DFT results

With r2SCAN+rVV10, we obtain for MgTe (10-10) covered by Te2SO7 (110) an ideal work of separation of 0.602 J m⁻², a shortest film–substrate distance of 1.97 Å and an interface dipole Δ of -0.442 eV. With r2SCAN+rVV10, we obtain for R-3m Al4C3(0001) on Pn-3m Cu2O(111) an ideal work of separation of 1.67 J m⁻², a shortest film–substrate distance of 1.84 Å and an interface dipole Δ of -0.90 eV. With r2SCAN+rVV10, we obtain for W5Si3 (110) covered by MgB2 (10-10) an ideal work of separation of 4.75 J m⁻², a shortest film–substrate distance of 2.05 Å and a contact potential across the interface of 0.125 eV. Calculations on P4/nmm SnO(001) on Pnnm FeP2(101) with r2SCAN+rVV10 yield an ideal work of separation of 1.39 J m⁻², a shortest film–substrate distance of 2.46 Å and an interface dipole Δ of -1.36 eV. With r2SCAN+rVV10, we obtain for CoF2 (100) covered by AlInP2 (112) [zincblende (110)] an ideal work of separation of 1.13 J m⁻², a shortest film–substrate distance of 1.78 Å and an interface dipole Δ of 0.15 eV. With r2SCAN+rVV10, we obtain for Ba3In2O6 (001) covered by Rh (100) (remark: this method failed a lab check: work of separation) an ideal work of separation of 1.26 J m⁻². With r2SCAN+rVV10, we obtain for Al (100) covered by monoclinic MoO2 (010), lattice match 3 an ideal work of separation of 2.56 J m⁻², a shortest film–substrate distance of 1.71 Å and a contact potential across the interface of 1.83 eV. With r2SCAN+rVV10, we obtain for GdAlO3 (110) covered by Pt2Te3 (0001) (remark: this method failed a lab check: work of separation) an ideal work of separation of 0.389 J m⁻². With r2SCAN+rVV10, we obtain for rhombohedral Ga2O3 (0001) covered by HfS2 (0001) an ideal work of separation of 0.39 J m⁻², a shortest film–substrate distance of 2.72 Å and an interface dipole Δ of -0.66 eV. With r2SCAN+rVV10, we obtain for CdTe (100) covered by BeAl2O4 (010) an ideal work of separation of 0.670 J m⁻², a shortest film–substrate distance of 2.21 Å and an interface dipole Δ of -0.112 eV. Calculations on CuPd (110) in contact with MoO2 (010) (tugarinovite structure) with r2SCAN+rVV10 yield an ideal work of separation of 1.01 J m⁻², a work of adhesion W_ad (at most 2γ_metal) of 1.01 J m⁻², an equilibrium wetting angle θ_eq of 119 degrees and an interfacial distance of 1.82 Å. With r2SCAN+rVV10, we obtain for AlN (11-20) covered by PdF4 (100) an ideal work of separation of 3.20 J m⁻², a shortest film–substrate distance of 1.74 Å and an interface dipole Δ of 4.63 eV. Calculations on BaF2 (111) covered by Ag3Sn (100) with r2SCAN+rVV10 (remark: this method failed a lab check: work of separation) yield an ideal work of separation of 0.398 J m⁻². With r2SCAN+rVV10, we obtain for BaZnOS (001) covered by Cu2HgSiSe4 (010) an ideal work of separation of 0.49 J m⁻², a shortest film–substrate distance of 2.26 Å and an interface dipole Δ of 0.65 eV. With r2SCAN+rVV10, we obtain for MgBr2 (0001) covered by Sb (0001), lattice match 2 (remark: this method failed a lab check: work of separation) an ideal work of separation of 0.170 J m⁻². Calculations on Fm-3m TiN(100) on C2/m AlNbO4(001) with r2SCAN+rVV10 (remark: this method failed a lab check: work of separation) yield an ideal work of separation of 1.28 J m⁻². With r2SCAN+rVV10, we obtain for BaZrO3 (100) covered by ThTe (100) (remark: this method failed a lab check: work of separation) an ideal work of separation of 1.76 J m⁻². With r2SCAN+rVV10, we obtain for ThIr5 (0001) covered by Ta2N (0001) an ideal work of separation of 7.08 J m⁻², a shortest film–substrate distance of 2.62 Å and a contact potential across the interface of -0.554 eV. Calculations on I-42m Cu2CdGeTe4(001) on Pnma BaCeO3(010) with r2SCAN+rVV10 yield an ideal work of separation of 0.75 J m⁻², a shortest film–substrate distance of 1.89 Å and an interface dipole Δ of 1.94 eV. Calculations on Sc2O3 (100) covered by KCl (100) with r2SCAN+rVV10 yield an ideal work of separation of 0.942 J m⁻², a shortest film–substrate distance of 2.47 Å and an interface dipole Δ of 0.149 eV. Calculations on hexagonal GaN (0001)A covered by YCuO2 (11-20) with r2SCAN+rVV10 yield an ideal work of separation of 2.38 J m⁻², a shortest film–substrate distance of 1.88 Å and an interface dipole Δ of 0.356 eV. With r2SCAN+rVV10, we obtain for GaAs (110) covered by KHoS2 (10-14) an ideal work of separation of 0.540 J m⁻², a shortest film–substrate distance of 2.43 Å and an interface dipole Δ of -1.31 eV. With r2SCAN+rVV10, we obtain for I4/mmm Pt2Si(112) on Fm-3m ZrN(100) an ideal work of separation of 2.37 J m⁻², a shortest film–substrate distance of 2.78 Å and a contact potential across the interface of 3.21 eV. Calculations on In(101) on V2C(110) (ζ-Fe2N structure) with r2SCAN+rVV10 yield an ideal work of separation of 2.72 J m⁻², a work of adhesion W_ad (at most 2γ_metal) of 1.03 J m⁻², an equilibrium wetting angle θ_eq of 0 degrees and an interfacial distance of 1.59 Å.